Computed values

Formula & Symmetry & observed & Theory & Phonon contribution to the entropy (T = 50 K) [J/(mol K)] & Phonon contribution to the entropy (T = 100 K) [J/(mol K)] & Phonon contribution to the entropy (T = 200 K) [J/(mol K)] & Phonon contribution to the entropy (T = 298 K) [J/(mol K)] & Phonon contribution to the entropy (T = 600 K) [J/(mol K)] & Phonon contribution to the entropy (T = 1000 K) [J/(mol K)] \\
\hline
Cs3GdSb2O6 & P-3m1, no. 164 & - & r²SCAN & 58 & 150 & 290 & 389 & 582 & 731 \\
Sr2Cu(PO4)2 & C2/m, no. 12 & - & r²SCAN & 20 & 70 & 170 & 251 & 432 & 584 \\
SmRuAsO & P4/nmm & - & r²SCAN & 10.8 & 35.2 & 80.0 & 113.2 & 178.4 & 228.4 \\
C4H6O6Zn & P2_1/c, no. 14 & - & r2SCAN+rVV10 & 15 & 54 & 136 & 204 & 372 & 534 \\
ZrTiO4 (zirconium titanate) & P2/c, no. 13 & ZrTiO4 (Pbcn): standard entropy 116.7 J/(mol K) (298 K) & r²SCAN & 3.0 & 17.4 & 58.2 & 97.2 & 184.8 & 257.4 \\
ZrNi2P2 & I4/mmm, no. 139 & - & r²SCAN & 10.5 & 39.5 & 95.0 & 136.5 & 218.5 & 281.0 \\
NiAlS2 & I2_12_12_1, no. 24 & - & r²SCAN & 8.8 & 29.6 & 70.4 & 102.4 & 166.4 & 216.4 \\
NaSrBO3 & P21/c & - & r²SCAN & 7.8 & 32.4 & 82.8 & 122.4 & 206.4 & 276.6 \\
Hg3AsSe4Br & P6_3mc, no. 186 & - & r2SCAN+rVV10 & 101.7 & 203.4 & 337.5 & 423.0 & 576.9 & 691.2 \\
SrRuIrO6 & P312 & - & r²SCAN & 17.1 & 52.2 & 122.4 & 184.5 & 318.6 & 428.4 \\
Ag2CuPS4 & I-4, no. 82 & - & r²SCAN & 52.0 & 112.8 & 208.0 & 276.0 & 407.2 & 507.2 \\
MoPt2-type VPt2 & Immm & - & r²SCAN & 9.9 & 35.1 & 76.5 & 104.4 & 155.1 & 193.2 \\
AlNbO4 (aluminium niobate) & C2/m, no. 12 & - & r²SCAN & 3.0 & 16.2 & 54.0 & 90.6 & 175.8 & 247.2 \\
FeCuSb & P4/nmm & - & r²SCAN & 10.8 & 37.8 & 80.1 & 108.0 & 159.0 & 196.8 \\
MoI3 (molybdenum(III) iodide) & P6_3/mcm, no. 193 & MoI3 (phase not stated): standard entropy 209 J/(mol K) (298 K) & r2SCAN+U+rVV10 & 40.8 & 87.6 & 148.8 & 187.2 & 256.0 & 306.4 \\
PdAuF6 & P-1, no. 2 & - & r2SCAN+rVV10 & 24.8 & 68.8 & 148.0 & 210.4 & 336.0 & 435.2 \\
TaNbO5 & Cc, no. 9 & - & r²SCAN & 11.2 & 37.1 & 93.1 & 140.7 & 243.6 & 327.6 \\
MnPS3 (manganese thiophosphate) & P-31m, no. 162 & - & r2SCAN+rVV10 & 11.5 & 39.0 & 92.0 & 132.0 & 212.0 & 274.0 \\
ZrSnS3 & Pnma & - & r2SCAN+rVV10 & 22.0 & 57.5 & 118.5 & 162.5 & 245.5 & 308.5 \\
BaCuSb & P6_3/mmc, no. 194 & - & r2SCAN+rVV10 & 21.0 & 56.1 & 102.6 & 131.4 & 183.0 & 221.1 \\
GeB4O7 & Pmn2_1, no. 31 & - & r²SCAN & 4 & 19 & 66 & 116 & 256 & 388 \\
Na2Ti3Cl8 & C2/m, no. 12 & - & r2SCAN+U & 44 & 146 & 317 & 434 & 654 & 818 \\
K2Cr2O7 & C2/c & K2Cr2O7 (α, P-1): standard entropy 291.2 J/(mol K) (298.15 K) & r²SCAN & 38 & 103 & 206 & 282 & 441 & 572 \\
ZnMn2GeO6 & R3 & - & r2SCAN+U & 8 & 36 & 107 & 174 & 322 & 443 \\
Ag2Cu2TiS4 & I-42m, no. 121 & - & r²SCAN & 50.4 & 118.8 & 230.4 & 308.7 & 457.2 & 570.6 \\
NbNiGa & F-43m, no. 216 & - & r²SCAN & 3.9 & 20.4 & 56.1 & 82.2 & 132.3 & 169.8 \\
Th(AsO4)F & C2/m, no. 12 & - & r²SCAN & 15.4 & 47.6 & 109.9 & 159.6 & 263.9 & 347.9 \\
BaGa12O19 (barium hexagallate) & P6_3mc, no. 186 & - & r²SCAN & 26 & 118 & 352 & 563 & 1037 & 1424 \\
chalcopyrite AgGaS2 & I-42d & standard entropy 145.1 J/(mol K) (298 K, EMF) & r²SCAN & 23.6 & 54.0 & 102.4 & 137.2 & 203.2 & 253.6 \\
BaCu2F8 & C2 & - & r²SCAN & 38 & 104 & 217 & 301 & 474 & 610 \\
Ba2NbN3 & C2/c, no. 15 & - & r²SCAN & 22.2 & 60.6 & 123.6 & 169.8 & 263.4 & 337.2 \\
KNiGa2(PO4)3·2H2O & C2/c, no. 15 & - & r2SCAN+U & 32 & 110 & 265 & 400 & 712 & 985 \\